Computed values

We ran r²SCAN on BiBO3 (P21/c) (at 600 K) and found that its single-grain lattice thermal conductivity κl (a axis, 100 nm grain) is 1.2 W/(m·K), its grain-interior phonon thermal conductivity parallel to b at 100 nm grain size is 1.3 W/(m·K) and its c-axis κph within one 100 nm crystallite is 1.3 W/(m·K).
When diaspore (aluminium oxyhydroxide) (Pnma) (600 K) is calculated with r²SCAN, the single-grain lattice thermal conductivity κl (a axis, 100 nm grain) is 7.9 W/(m·K), the grain-interior phonon thermal conductivity parallel to b at 100 nm grain size is 17 W/(m·K) and the c-axis κph within one 100 nm crystallite is 7.1 W/(m·K).
We ran r²SCAN on lithium orthotantalate (Li3TaO4) (C2/m) (300 K) and found that its single-grain lattice thermal conductivity κl (a axis, 100 nm grain) is 2.4 W/(m·K), its grain-interior phonon thermal conductivity parallel to b at 100 nm grain size is 9.4 W/(m·K) and its c-axis κph within one 100 nm crystallite is 3.2 W/(m·K).
We ran r²SCAN on Er3O2F5 (Pnma) (300 K) and found that its single-grain lattice thermal conductivity κl (a axis, 100 nm grain) is 2.6 W/(m·K), its grain-interior phonon thermal conductivity parallel to b at 100 nm grain size is 1.7 W/(m·K) and its c-axis κph within one 100 nm crystallite is 2.0 W/(m·K).
We ran r²SCAN on La3BS6 (Cmc21) (at 600 K) and found that its single-grain lattice thermal conductivity κl (a axis, 100 nm grain) is 0.94 W/(m·K), its grain-interior phonon thermal conductivity parallel to b at 100 nm grain size is 0.82 W/(m·K) and its c-axis κph within one 100 nm crystallite is 1.1 W/(m·K).
When ordered Hf0.5Zr0.5SiO4 (I-4m2) (300 K) is calculated with r²SCAN, the single-grain lattice thermal conductivity κl (a axis, 100 nm grain) is 9.3 W/(m·K), the grain-interior phonon thermal conductivity parallel to b at 100 nm grain size is 9.3 W/(m·K) and the c-axis κph within one 100 nm crystallite is 10 W/(m·K).
When GaInZnSe4 (I-4) (600 K) is calculated with r2SCAN+rVV10, the single-grain lattice thermal conductivity κl (a axis, 100 nm grain) is 2.1 W/(m·K), the grain-interior phonon thermal conductivity parallel to b at 100 nm grain size is 2.1 W/(m·K) and the c-axis κph within one 100 nm crystallite is 1.8 W/(m·K).
When SrFe3O13P3 (P2_1/m) (300 K) is calculated with r2SCAN+U, the single-grain lattice thermal conductivity κl (a axis, 100 nm grain) is 1.3 W/(m·K), the grain-interior phonon thermal conductivity parallel to b at 100 nm grain size is 3.2 W/(m·K) and the c-axis κph within one 100 nm crystallite is 1.5 W/(m·K).
We ran r2SCAN+rVV10 on SnCdSbP (I2_12_12_1) (600 K) and found that its single-grain lattice thermal conductivity κl (a axis, 100 nm grain) is 1.3 W/(m·K), its grain-interior phonon thermal conductivity parallel to b at 100 nm grain size is 1.6 W/(m·K) and its c-axis κph within one 100 nm crystallite is 1.2 W/(m·K).
When AlSc2YS6 (R3) (600 K) is calculated with r²SCAN, the single-grain lattice thermal conductivity κl (a axis, 100 nm grain) is 1.4 W/(m·K), the grain-interior phonon thermal conductivity parallel to b at 100 nm grain size is 1.4 W/(m·K) and the c-axis κph within one 100 nm crystallite is 1.6 W/(m·K).
When orthorhombic TiSm2O5 (300 K) is calculated with r²SCAN, the single-grain lattice thermal conductivity κl (a axis, 100 nm grain) is 2.9 W/(m·K), the grain-interior phonon thermal conductivity parallel to b at 100 nm grain size is 5.9 W/(m·K) and the c-axis κph within one 100 nm crystallite is 2.8 W/(m·K).
When FeCuF6 (R-3) (300 K) is calculated with r2SCAN+U, the single-grain lattice thermal conductivity κl (a axis, 100 nm grain) is 6.5 W/(m·K), the grain-interior phonon thermal conductivity parallel to b at 100 nm grain size is 6.5 W/(m·K) and the c-axis κph within one 100 nm crystallite is 9.1 W/(m·K).